Hf2Zn3Al3 (Pmmm); PET-MAD-S 1.6 (machine-learned potential); bulk modulus B0: 99 GPa
CdBr2 (0001) [4H polytype]/cubic CdS (111)B junction, fit 2; r2SCAN+rVV10 with HSE06 band edges; valence band offset ΔEv (positive if lower in the substrate): -2.42 eV; conduction band offset ΔEc (positive if lower in the substrate): -0.638 eV
AlZn6PtBa2 (R-3m); DFT-r2SCAN; density of states at the Fermi energy including spin-orbit interaction: 0.43 per eV per atom
MnTbO4 (100) surface (I4_1/amd); r2SCAN+U (remark: 4f levels left out); E_vac − E_VBM: 6.63 eV
Cr4B (Cmcm); DFT-r2SCAN; maximum local moment m_max: 2.17 μ_B; saturation magnetisation μ_0M_s: 0.00 T; abs((N_↑ − N_↓)/(N_↑ + N_↓)) at EF: 0.00 %
Au4Si (I-42m), -4.5% uniaxial strain along [110], other dimensions held; PET-OMat-S (machine-learned potential); lowest zone-center optical phonon frequency (negative if imaginary): 26.45 cm^-1
Zr2Hf2CN3 (Pmm2), cell parameters taken from Hf2Ti2CN3; rVV10; average DOS within approximately ±0.2 eV of the Fermi level: 0.277 states/eV per atom
NiMg2O4 (Imma), 600 K; r2SCAN+U; frequency at which the normalised accumulated lattice thermal conductivity reaches 50%: 105 cm^-1; frequency at which the normalised accumulated lattice thermal conductivity reaches 90%: 283 cm^-1
CdAlAsSe (R3m); r2SCAN + SOC; spin-orbit splitting energy Δ0 of the valence band: 0.32 eV; spin splitting of the valence band: 0.00 meV; conduction-band spin splitting: 0.00 meV; conduction-band spin-splitting constant α: 0.06 eV Å
ZnMgSi2P4O16 (C2/m); WC (remark: doubtful: it includes the strain energy of another functional's geometry); ΔHf: -2.29 eV atom⁻¹
Mg23Th6 (111) surface (Fm-3m), 3 Mg termination above 3 Th; DFT-r2SCAN; work function: 3.62 eV
FrNbP2O8 (C2/m); DFT-r2SCAN; electron density-of-states effective mass: 2.3 mₑ; NC (300 K): 8.5e+19 per cm³; CB1–CB2 separation: 0.12 eV; hole mass: 4.8 mₑ; valence-band density-of-states effective mass: 5.5 mₑ; effective valence band density of states (300 K): 3.2e+20 per cm³